Computed values

At the DD-RSH-CAM level, I on Se's site in CsGaSe3 in P21/c (site 4e at 0.5 0.67 0.69) shows a (-/+) charge transition level above the VBM of 1.78 eV and a (-/+) charge transition level below the CBM of 1.76 eV.

According to r²SCAN, an Al–vacancy defect pair (AlSc–VSc) in C-type scandium oxide has a (3-/0) charge transition level above the VBM of 1.16 eV.

At the HSE06 level, a Te-on-Se antisite (TeSe) in skippenite (Bi2TeSe2) in R-3m shows a (0/2+) charge transition level above the VBM of 0.17 eV and a (0/2+) charge transition level below the CBM of 1.03 eV.

According to r2SCAN with HSE06 band edges, a Dy vacancy (VDy) in half-Heusler BiPdDy (remark: 4f levels left out) has an acceptor ionization energy (-/0) of 0.01 eV, a (-/0) charge transition level below the CBM of 0.23 eV, a (2-/-) charge transition level above the VBM of 0.03 eV, a (2-/-) charge transition level below the CBM of 0.21 eV, a (3-/2-) charge transition level above the VBM of 0.08 eV and a (3-/2-) charge transition level below the CBM of 0.16 eV.

At the DD-RSH-CAM level, a Se vacancy (VSe) in Al2Ag2Se3S in C2 (2a site at (0, 0.71, 0)) shows a (0/2+) charge transition level above the VBM of 1.41 eV, a (0/2+) charge transition level below the CBM of 1.71 eV, an acceptor ionization energy (-/0) of 2.48 eV and a (-/0) charge transition level below the CBM of 0.64 eV.

According to r2SCAN with HSE06 band edges, a C-on-P substitution (CP) in Sn2BeMgP4 in I-4 (remark: further charges may be stable) has an acceptor ionization energy (-/0) of 0.09 eV and a (-/0) charge transition level below the CBM of 1.79 eV.

At the HSE06 level, a native Zn interstitial (Zn(i)) in amorphous InGaZnO (atomic ratio In:Ga:Zn:O = 14.3:14.3:14.3:57.1) (⟨…⟩ over sites) (remark: this method failed its lab check; a learned potential made the glass; only 1 of 6 sites gave a value) shows a (0/2+) charge transition level above the VBM of 3.00 eV and a (0/2+) charge transition level below the CBM of -0.21 eV.

At the HSE06 level, a Ga-on-Ge substitution (GaGe) in silver metagermanate in P2_12_12_1 (remark: further charges may be stable) shows an acceptor ionization energy (-/0) of 0.42 eV and a (-/0) charge transition level below the CBM of 0.89 eV.

At the HSE06 level, Hf on Zr's site next to interstitial F in monoclinic ZrO2 in P21/c (remark: Hf_Zr–F_i can rearrange into a lower defect) shows an acceptor ionization energy (-/0) of 1.18 eV and a (-/0) charge transition level below the CBM of 4.03 eV.

According to HSE06, a Cl-on-O substitution (ClO) in O1-nickel dioxide in P-3m1 has a (0/+) charge transition level above the VBM of 1.15 eV, a donor ionization energy (0/+) of 1.33 eV, an acceptor ionization energy (-/0) of 2.12 eV and a (-/0) charge transition level below the CBM of 0.37 eV.

According to HSE06, an O-on-P substitution (OP) in chalcopyrite cadmium germanium phosphide in I-42d (remark: further charges may be stable) has a (-/+) charge transition level above the VBM of 0.95 eV and a (-/+) charge transition level below the CBM of 0.72 eV.

At the r2SCAN with HSE06 band edges level, a Si-on-P substitution (SiP) in alpha-iron tetraphosphide (reduced coordinates (0.49, 0.22, 0.97), position 4e) shows an acceptor ionization energy (-/0) of 0.79 eV and a (-/0) charge transition level below the CBM of 1.26 eV.

At the r2SCAN+rVV10 with HSE06 band edges level, a N-on-Se substitution (NSe) in MgBi2Se4 in R-3m (6c (0, 0, 0.13)) shows an acceptor ionization energy (-/0) of 0.01 eV and a (-/0) charge transition level below the CBM of 1.19 eV.

At the HSE06 level, a Ta-on-Ti substitution (TaTi) in baddeleyite-type titanium dioxide in P2_1/c (remark: further charges may be stable) shows a (0/+) charge transition level above the VBM of 3.53 eV and a donor ionization energy (0/+) of 0.30 eV.

At the r2SCAN with HSE06 band edges level, a N-on-S substitution (NS) in calcium zinc oxysulfide in P6_3mc shows an acceptor ionization energy (-/0) of 1.14 eV and a (-/0) charge transition level below the CBM of 2.90 eV.

At the r2SCAN with HSE06 band edges level, a native O interstitial (O(i)) in Sr2OCN2 in R-3m (remark: further charges may be stable) shows a (2-/0) charge transition level above the VBM of 2.36 eV and a (2-/0) charge transition level below the CBM of 2.55 eV.